Task: estimate the r2SCAN+SOC result for p-type transport in Al<sub>2</sub>GeTe<sub>4</sub> (space group #82) (remark: The undoped crystal's own electrons and holes change the coefficient by 10 μV/K or more up to 10¹⁸ per cm³ at 600 K and up to 10¹⁹ at 900 K, and the second set's often at heavier doping and lower temperature too. Those values hang on the gap, and on giving electrons and holes the same relaxation time. r2SCAN usually makes a gap too narrow. HSE06 gives these bands a gap of 0.88 eV).
Answer: maximum PF/τ at room temperature 19 ×10¹⁰ W/(m K² s), maximum PF/τ at 600 K 38 ×10¹⁰ W/(m K² s) and maximum PF/τ at 900 K 52 ×10¹⁰ W/(m K² s)

Task: estimate the HSE06 result for Cr<sub>4</sub>SiSe<sub>8</sub> (space group #216).
Answer: ε<sub>∞</sub> 9.32, n 3.05, birefringence δ 0.000, optical reflectivity at photon energies below E<sub>g</sub> 0.256 and electronic polarizability 49.5 Å³ per formula unit

Task: estimate the r²SCAN result for the barium lanthanum fluoride Ba<sub>2</sub>LaF<sub>7</sub> (space group #8).
Answer: mean Bader effective charge Q<sub>B</sub> of Ba 1.72 e, mean Bader effective charge Q<sub>B</sub> of La 2.40 e and mean Bader effective charge Q<sub>B</sub> of F -0.83 e

Task: estimate the r²SCAN result for intermetallic MnAu<sub>8</sub>In<sub>2</sub> (space group #71).
Answer: ω<sub>p</sub> 6.33 eV, v<sub>F</sub>,rms 9.33 ×10⁵ m/s, resistivity–mean free path product (ρλ) 12.1 ×10⁻¹⁶ Ω m², smallest intraband plasma frequency 6.01 eV, plasma frequency along the direction where it is highest 6.60 eV and resistivity–mean free path product along the best axis 11.7 ×10⁻¹⁶ Ω m²

Task: estimate the r2SCAN+U result for the thallium molybdenum fluoride Tl<sub>3</sub>MoF<sub>7</sub> (space group #8).
Answer: formation energy relative to the convex hull 13 meV atom⁻¹, density 6.86 g/cm³ and ΔH<sub>f</sub> (incl. SOC) -2.294 eV/atom

Q: What does r2SCAN+D3 give for the beryllium boride Be<sub>4</sub>B (space group #129)?
A: The heat of formation is -0.01 eV/atom.
Experiment gives it a formation enthalpy of -18.8 kcal/mol (298 K).

Q: What does HSE06 give for rock-salt YN (space group Fm-3m)?
A: The computed electronic band gap is 1.08 eV.
Experimentally, it has a band gap of 1.5 eV.

Q: What does r2SCAN+U give for BaMnF4 (space group I41/amd)?
A: The formation energy relative to the convex hull is 103 meV atom⁻¹ and the density is 3.71 g/cm³.
When BaMnF4 (Cmc21) is measured, the density is 4.634 g/cm³ (X-ray density).